First-principles data

Crystal; Space group; Case; Functional; First-shell Ge bond distance (max.) [Å]; Lattice strain perpendicular to the (001) planes [%]
epsilon1-Cu3Ge; Pmmn; -0.75% biaxial strain in the (001) plane; DFT-r2SCAN; 2.678; 0.911